formula	space group	method	result
Mg3Ag2Zn9	Immm	r2SCAN	occupation n_4d per Ag atom 9.9; centre of gravity of the occupied Ag 4d states with respect to the Fermi energy -5.51 eV; occupation n_3d per Zn atom 10; centre of gravity of the occupied Zn 3d states with respect to the Fermi energy -7.79 eV
Rb6Si10O23	Amm2	r2SCAN	E_hull 0.0 meV atom⁻¹; cohesive energy per atom 5.82 eV atom⁻¹; ρ 3.14 g/cm³